When Ba2TiAs2 (Ibam, orthorhombic) is calculated with r2SCAN+rVV10, the energy above the hull (EAH) is 92 meV/atom, the atomisation energy per atom is 4.27 eV per atom, the density of states at the Fermi level is 0.58 per eV per atom, the bare linear specific-heat coefficient γb is 6.80 mJ/(mol K²) and the mass density is 5.16 g cm⁻³.
We ran r2SCAN on Rh2RuO6 (P4_2/mnm, tetragonal) and found that its energy above the hull (EAH) is 0.0 meV/atom, its atomisation energy per atom is 4.87 eV per atom, its density of states at the Fermi level is 0.35 per eV per atom, its bare linear specific-heat coefficient γb is 7.47 mJ/(mol K²) and its mass density is 7.16 g cm⁻³.
We ran r2SCAN on YPdTl (P-62m, hexagonal) and found that its energy above the hull (EAH) is 0.0 meV/atom, its atomisation energy per atom is 4.16 eV per atom, its density of states at the Fermi level is 0.75 per eV per atom, its bare linear specific-heat coefficient γb is 5.28 mJ/(mol K²), its mass density is 9.99 g cm⁻³ and its spin-orbit-corrected formation energy per atom is -0.757 eV per atom.
When YRhIrIn (F-43m) is calculated with r2SCAN, the energy above the hull (EAH) is 90 meV/atom, the atomisation energy per atom is 5.47 eV per atom, the density of states at the Fermi level is 0.25 per eV per atom, the bare linear specific-heat coefficient γb is 2.32 mJ/(mol K²), the mass density is 11.45 g cm⁻³ and the spin-orbit-corrected formation energy per atom is -0.681 eV per atom.